Computed values

We ran PBEsol+DMFT on Ge2 Rh2 Sm1 (#139) and found that its electronic heat capacity coefficient γ is 7.220 mJ/(mol K²). We ran a learned potential, quasi-harmonic to first order, at constant pressure, on a structure that the potential relaxed and DFT didn't on Cs4 Sn1 Te4 (#121) and found that its heat capacity at constant pressure at 300 K by a learned potential is 226.8 J/(mol K). We ran r2SCAN+rVV10 on Hg1 I2 Y2 (#166) and found that its energy above hull is 1 meV/atom, its cohesive energy is 3.61 eV/atom, its states at Fermi level is 0.27 per eV per atom, its unenhanced Sommerfeld coefficient is 3.15 mJ/(mol K²), its density is 6.39 g/cm³ and its formation energy with spin-orbit coupling is -1.170 eV/atom. When Ce2O3 (P-3m1) is measured, the standard entropy is 36 cal/(mol K) (298.15 K, includes estimated entropy below lowest measured temperature, cryogenic calorimetry). We ran r2SCAN+U on A-type Ce2O3 and found that its vibrational entropy (50 K) is 12.0 J/(mol K), its vibrational entropy (100 K) is 39.0 J/(mol K), its vibrational entropy (200 K) is 91.5 J/(mol K), its vibrational entropy (298 K) is 132.0 J/(mol K), its vibrational entropy (600 K) is 212.0 J/(mol K) and its vibrational entropy (1000 K) is 274.5 J/(mol K). When Al2 Ni3 Y1 (#65) is calculated with PBEsol+DMFT, the electronic heat capacity coefficient γ is 14.280 mJ/(mol K²). When Y4Mo2Al3C3 (C2/c) is calculated with DFT (r2SCAN), the energy above hull is 76 meV/atom, the cohesive energy is 5.54 eV/atom, the states at Fermi level is 0.46 per eV per atom, the unenhanced Sommerfeld coefficient is 13.0 mJ/(mol K²) and the density is 5.18 g/cm³. We ran DFT (r2SCAN) on In1 Zn3 (#63) and found that its energy above hull is 75 meV/atom, its cohesive energy is 1.63 eV/atom, its states at Fermi level is 0.25 per eV per atom, its unenhanced Sommerfeld coefficient is 2.40 mJ/(mol K²) and its density is 7.32 g/cm³. We ran DFT (r2SCAN) on Fe8 Hf3 Mn1 (#160) and found that its energy above hull is 0.0 meV/atom, its cohesive energy is 5.18 eV/atom, its states at Fermi level is 0.37 per eV per atom, its unenhanced Sommerfeld coefficient is 10.3 mJ/(mol K²), its density is 10.24 g/cm³ and its formation energy with spin-orbit coupling is -0.211 eV/atom. We ran DFT (r2SCAN) on Ga8 In3 Sn1 (#160) and found that its energy above hull is 156 meV/atom, its cohesive energy is 2.61 eV/atom, its states at Fermi level is 0.45 per eV per atom, its unenhanced Sommerfeld coefficient is 12.8 mJ/(mol K²), its density is 6.65 g/cm³ and its formation energy with spin-orbit coupling is 0.158 eV/atom. We ran r2SCAN+rVV10 on P1 S2 Sc1 Se2 (#2) and found that its isochoric heat capacity (50 K) is 37.2 J/(mol K), its isochoric heat capacity (100 K) is 78.6 J/(mol K), its isochoric heat capacity (200 K) is 117.0 J/(mol K), its isochoric heat capacity (298 K) is 132.0 J/(mol K), its isochoric heat capacity (600 K) is 144.6 J/(mol K) and its isochoric heat capacity (1000 K) is 147.6 J/(mol K). When Zr (P63/mmc) is measured, the cohesive energy is 141.6 kcal/mol (α, standard sublimation enthalpy), the Sommerfeld coefficient is 2.8 mJ/(mol K²) (normal state, high-purity sample, low-temperature calorimetry) and the density is 6506 kg/m³, or 6.506 g/cm³ (hcp). We ran DFT (r2SCAN) on hexagonal close-packed Zr and found that its energy above hull is 12 meV/atom, its cohesive energy is 5.68 eV/atom, its states at Fermi level is 0.76 per eV per atom, its unenhanced Sommerfeld coefficient is 1.80 mJ/(mol K²) and its density is 6.45 g/cm³. We ran PBEsol+DMFT on B2 Ir1 Rh1 Sr1 (#13) (2 + 2 superlattice) and found that its electronic heat capacity coefficient γ is 2.620 mJ/(mol K²). When Nb2MnGa3 (R-3m) is calculated with DFT (r2SCAN), the energy above hull is 13 meV/atom, the cohesive energy is 4.45 eV/atom, the states at Fermi level is 0.40 per eV per atom, the unenhanced Sommerfeld coefficient is 5.64 mJ/(mol K²) and the density is 8.18 g/cm³. When MnIrGe (P-62m) is calculated with DFT (r2SCAN), the energy above hull is 7 meV/atom, the cohesive energy is 5.16 eV/atom, the states at Fermi level is 0.26 per eV per atom, the unenhanced Sommerfeld coefficient is 1.83 mJ/(mol K²), the density is 11.79 g/cm³ and the formation energy with spin-orbit coupling is -0.399 eV/atom. We ran DFT (r2SCAN) on Cr2 Li1 N3 (#63) and found that its energy above hull is 117 meV/atom, its cohesive energy is 4.47 eV/atom, its states at Fermi level is 0.28 per eV per atom, its unenhanced Sommerfeld coefficient is 3.96 mJ/(mol K²) and its density is 4.23 g/cm³. When Ba1 Ga2 Ni1 (#11) is calculated with PBEsol+DMFT, the electronic heat capacity coefficient γ is 5.676 mJ/(mol K²).